DFT results

Q: What does a learned potential, Reuss's bound at 300 K, on a structure that the potential relaxed and DFT didn't give for Ca3Au2Zn4Ga5 in Immm?
A: The Reuss-averaged bulk modulus BR at room temperature (ML potential) is 56 GPa.

Task: estimate the PET-OMat-S (machine-learned potential) result for VFe2Al in Fm-3m (-1.5% uniaxial strain along [001]).
Answer: lowest ω_opt(Γ) (< 0 if imaginary) 237.5 cm⁻¹

Task: estimate the r2SCAN result for hexagonal KAuPo in P6_3/mmc, hexagonal.
Answer: volume 33.8 Å3/atom

Task: estimate the PET-MAD-S 1.6 (machine-learned potential) result for trigonal TaWGe in P3m1, trigonal (remark: without LO-TO splitting).
Answer: highest Γ-point phonon frequency 248 cm⁻¹

Task: estimate the r2SCAN result for trigonal Fe4PtP in P-3m1, trigonal.
Answer: crystal density 10.06 g cm⁻³, energy above the lowest-energy combination of other phases 176 meV atom⁻¹, cohesive energy (E_coh) 4.74 eV/atom and density of states at the Fermi level 0.41 per eV per atom

Q: What does rev-vdW-DF2 give for AgAuBr2Cl2 in C2/c?
A: The magnetic moment per atom is 0.00 μB/atom.

Task: estimate the PBEsol result for cubic KTaSe3 in Pm-3m, cubic.
Answer: bulk elastic modulus 73 GPa

Task: estimate the r2SCAN+rVV10 result for hexagonal KLiTe in P-6m2, hexagonal.
Answer: formation energy per atom -1.19 eV/atom

Experiment gives Cu2O (cuprite, Pn-3m) at ambient pressure an electron mass of 0.99 m_e (polaron mass, uncorrected).
Task: estimate the PBEsol result for cuprite (dicopper oxide) (under 16 GPa pressure).
Answer: average electron effective mass 0.12 m₀

Q: What does r2SCAN give for C15 ThMg2?
A: The magnetic moment per atom is 0.00 μB/atom.

Q: What does PBEsol give for cubic HgGa2 in Fm-3m, cubic?
A: The density of electronic states g(E) within roughly 0.2 eV on either side of the Fermi level is 0.352 states/eV per atom, the Hill-averaged shear modulus GH is 3.17 GPa, the E_VRH is 9.33 GPa, the C11 is 53.53 GPa, the C12 is 50.56 GPa and the C44 is 5.25 GPa.

Task: estimate the VASP (PBE+U) result for carbon in Al24Ga12N36.
Answer: energy level above the valence-band maximum (VBM) 1.521 eV, nonradiative hole capture barrier 0.590 eV and radiative electron-capture coefficient Cn 0.500 10⁻¹³ cm³/s

Q: What does optB86b-vdW give for monoclinic MgPdSi2S6 in C2/m, monoclinic?
A: The magnetic moment per atom is 0.00 μB/atom.

Task: estimate the r2SCAN+rVV10 result for Tl7Sm6SnSe14 in R-3.
Answer: volume 29.6 Å3/atom

Q: What does r2SCAN, for the best-conducting or the mean polarisation give for Mg5Ga3 in P-31m?
A: The lowest plasmon energy ħω_p (highest-conductivity or averaged polarization) is 12.52 eV.

Q: What does r2SCAN give for rhombohedral TlAcSe2 in R-3m, rhombohedral?
A: The bulk modulus B is 36 GPa, the elastic shear modulus is 19 GPa and the E is 48 GPa.